compound  symmetry  theory  total spin moment per formula unit [μB]
FeNi3  I4/mmm  DFT (PBEsol)  4.48
TlSbF6  R-3  r²SCAN+rVV10  0.00